DFT results

Within r²SCAN+rVV10, amorphous Sb30Se70 is found to have a density of 5.03 g/cm³.